First-principles data

1. Mg6Y2La (space group P6/mmm): r²SCAN average volume per atom 27.1 Å³ per atom
2. Sn2Pd2Y (space group P4/nmm): r²SCAN average volume per atom 21.6 Å³ per atom
3. Li3Cl2At (space group Imm2), +1.2% biaxial strain parallel to (001): PET-MAD-S 1.6 (machine-learned potential) average volume per atom 24.9 Å³ per atom
4. ordered Mg0.125Zn0.875O (space group P3m1): HSE06 average volume per atom 11.9 Å³ per atom
5. In3Zn11 (space group Immm): r²SCAN average volume per atom 17.4 Å³ per atom
6. Fe3Mn3MgP4 (space group P-6m2): r²SCAN average volume per atom 12.7 Å³ per atom
7. Ru6W (space group Immm): PBEsol average volume per atom 13.9 Å³ per atom
8. PtIrCr2 (space group Cmcm): r²SCAN average volume per atom 13.9 Å³ per atom